PET-OMat-S (machine-learned potential) gives MnPtBi2O8 [Cmmm] a unit-cell volume (Z = 2) of 313.5 Å³. r²SCAN+rVV10 gives Ba4Se3S [I4/mmm, no. 139] a unit cell volume (16 atoms) of 563.7 Å³. r²SCAN predicts that LaPdSn [P63/mmc, no. 194] has a volume of the unit cell of 155.2 Å³ and a number of formula units Z of 2. GGA-PBEsol gives Ga4Sb3P [P-43m] a unit cell volume (8 atoms) of 209.8 Å³ and a volume per atom of 26.22 Å³. PET-OMat-S (machine-learned potential) gives PtCu5Al2 [R-3m, no. 166] a cell volume V (hexagonal axes) of 309.9 Å³ and a number of formula units Z of 3. r²SCAN+rVV10 predicts that CsYAl4CTe6 [F-43m, no. 216] has a unit-cell volume of 1547 Å³, a number of formula units Z of 4 and a volume per atom of 29.75 Å³. OFR2 gives SrFeIrSe6 [P312, no. 149] a volume of the unit cell (Z = 1) of 206.3 Å³ and a volume per atom of 22.92 Å³. r²SCAN predicts that Zr2Ni2InSb [I-42d, no. 122] has a unit cell volume (24 atoms) of 456.5 Å³ and a volume per atom of 19.02 Å³. MS2 gives TmPt2 [Fd-3m] a unit cell volume (Z = 8) of 426.7 Å³. r²SCAN predicts that Cd6SeS5 [Cm] has a unit-cell volume of 622.4 Å³ and a number of atoms in the cell of 24. GGA-PBE predicts that Ti6O [C2/m, no. 12] has a unit-cell volume of 215.2 Å³ and a number of formula units Z of 2. HSE06 predicts that HfRu2As2 [I4/mmm] has a conventional cell volume (10 atoms) of 161.0 Å³ and a volume per atom of 16.10 Å³. PET-OMat-S (machine-learned potential) predicts that TiN (titanium nitride) [P63/mmc, no. 194] has a unit cell volume of 38.32 Å³, a number of formula units Z of 2 and a volume per atom of 9.580 Å³. GGA-PBEsol gives SnPb4Se5S [C2/m, no. 12] a cell volume (Z = 2) of 608.6 Å³. HSE06 gives Cu2MnHfS4 [I-42m] a unit-cell volume of 333.0 Å³ and a number of atoms in the cell of 16. r²SCAN+rVV10 predicts that TcCCl7 [P-1, no. 2] has a conventional cell volume (18 atoms) of 424.4 Å³. SevenNet-l3i5 (machine-learned potential) gives Mg4ZnS4Te [I-4, no. 82] a cell volume of 486.7 Å³ and a number of formula units Z of 2. PET-OMat-S (machine-learned potential) predicts that Pt3LiPd [P2/m, no. 10] has a volume of the unit cell (Z = 2) of 148.8 Å³. SevenNet-l3i5 (machine-learned potential) predicts that Mg2LaNbO6 [Fm-3m, no. 225] has a unit cell volume (Z = 4) of 634.3 Å³. r²SCAN+SOC gives Ba2Sb [I4/mmm, no. 139] a volume of the unit cell (12 atoms) of 524.9 Å³ and a volume per atom of 43.74 Å³. GFN1-xTB (tight binding) gives BP (boron phosphide) [P63/mmc, no. 194] a cell volume V (Z = 2) of 68.01 Å³ and a volume per atom of 17.00 Å³. GGA-PBEsol gives Zn5S3SeTe [R3m, no. 160] a volume of the unit cell (hexagonal axes) of 645.2 Å³ and a number of atoms in the cell of 30. GFN1-xTB (tight binding) predicts that TaV3C4 [Pm-3m, no. 221] has a unit-cell volume of 64.99 Å³, a number of atoms in the cell of 8 and a volume per atom of 8.124 Å³. GGA-PBEsol predicts that SnGeSi8C10 [Pm, no. 6] has a conventional cell volume of 221.4 Å³, a number of formula units Z of 1 and a volume per atom of 11.07 Å³. HSEsol gives Ag2PdBr6 [R-3] a volume of the conventional unit cell (hexagonal axes) of 719.0 Å³, a number of atoms in the cell of 27 and a volume per atom of 26.63 Å³. r²SCAN+D3(BJ) predicts that CaAlSiN3 [P21] has a volume of the unit cell (12 atoms) of 138.8 Å³. PBE+U predicts that Au2CoGeO4 [Pc, no. 7] has a unit cell volume of 251.7 Å³ and a number of atoms in the cell of 16. GGA-PBEsol gives SrCaTi2O6 [Fm-3m, no. 225] a cell volume of 463.1 Å³, a number of atoms in the cell of 40 and a volume per atom of 11.58 Å³. r²SCAN+rVV10 predicts that Tl3AgPu2Se6 [C2/m, no. 12] has a conventional cell volume of 674.2 Å³ and a number of formula units Z of 2. r²SCAN predicts that SrMg2Al2N4 [P4/m] has a volume of the unit cell of 221.4 Å³ and a number of atoms in the cell of 18. r²SCAN+rVV10 predicts that Sr(HSO4)2·H2O [C2, no. 5] has a volume of the conventional unit cell of 373.4 Å³ and a number of atoms in the cell of 32. GGA-PBEsol gives glaserite-type K3NaSe2O8 [P-3m1, no. 164] a unit cell volume of 222.7 Å³ and a number of formula units Z of 1.